First-principles data

Au₃Ag₃Sn₂ (Pmm2) was studied in PET-OMAD-S (machine-learned potential), where its unit cell volume equals 150.2 Å³, its number of atoms in the cell equals 8 and its volume per atom equals 18.77 Å³.
Zr₂AgIn (P4/mmm) was studied in HSE06, where its unit cell volume (Z = 1) equals 83.35 Å³ and its volume per atom equals 20.84 Å³.
Within SOGGA, Ca₃AuAl₃Ge₂ (P-62m) is found to have a unit cell volume (Z = 1) of 180.9 Å³ and a volume per atom of 20.10 Å³.
cubic Laves phase ZrV₂ was studied in PBEsol, where its unit cell volume (Z = 8) equals 381.8 Å³.
TaVMoGa4 (I-4m2) was studied in LDA+SOC, where its unit cell volume (14 atoms) equals 202.7 Å³.
Cs₃Sb₂Br₆Cl₃ (P-3m1) was studied in r²SCAN+rVV10, where its unit cell volume equals 486.5 Å³ and its number of atoms in the cell equals 14.
LiCuGa₂Se₄ (I-42m) was studied in PBEsol, where its unit cell volume (Z = 2) equals 350.9 Å³.
ScMoO₂ (C2/c) was studied in r²SCAN+U, where its unit cell volume equals 223.7 Å³, its number of formula units Z equals 4 and its volume per atom equals 13.98 Å³.
Within PBE+D3, hcp Ru (P6₃/mmc) is found to have a unit cell volume (2 atoms) of 26.88 Å³ and a volume per atom of 13.44 Å³.
BaSi4O9 (P-6c2) was studied in r2SCAN, where its unit cell volume (Z = 2) equals 344.1 Å³.
KSbS₂ (R-3) was studied in HSE06, where its unit cell volume (hexagonal axes, Z = 18) equals 2269 Å³.
rock-salt CdS (Fm-3m) was studied in r2SCAN, where its unit cell volume (8 atoms) equals 162.2 Å³.
Within r2SCAN, Ni₁₀Zn₈PbBi₂ (I4/mmm) is found to have a unit cell volume (42 atoms) of 606.1 Å³.
CoRuNi₂Si₂ (Pmn2₁) was studied in PBEsol, where its unit cell volume (12 atoms) equals 134.6 Å³.
D03 Fe₃Ni was studied in PET-OMat-S (machine-learned potential), where its unit cell volume (16 atoms) equals 183.8 Å³.
CeAu₂Si₂ (I4/mmm) was studied in PET-OMat-S (machine-learned potential), where its unit cell volume equals 194.0 Å³ and its number of atoms in the cell equals 10.
La₂Cu₃Ga₅ (P-4m2) was studied in r2SCAN, where its unit cell volume equals 188.7 Å³ and its number of atoms in the cell equals 10.
Within PET-MAD-S 1.6 (machine-learned potential), Pd₄TeSeS₆ (P1) is found to have a unit cell volume of 257.8 Å³, a number of formula units Z of 1 and a volume per atom of 21.49 Å³.
Within r2SCAN, LaCaNiCu (Amm2) is found to have a unit cell volume of 185.8 Å³ and a number of atoms in the cell of 8.
TiAg₃ (P4/mmm) was studied in EAM (force field), where its unit cell volume equals 69.57 Å³ and its number of atoms in the cell equals 4.
Within r2SCAN, Ba₄CdTe₅ (I4/mmm) is found to have a unit cell volume (Z = 2) of 827.2 Å³ and a volume per atom of 41.36 Å³.
MoSi (Pm-3m) was studied in rev-vdW-DF2, where its unit cell volume (Z = 1) equals 28.24 Å³.
Li2MoN2 (P63/mmc) was studied in r2SCAN, where its unit cell volume (Z = 2) equals 87.00 Å³ and its volume per atom equals 8.700 Å³.
HfWNb₂O₈ (Pmmm) was studied in PBEsol, where its unit cell volume equals 140.5 Å³ and its number of atoms in the cell equals 12.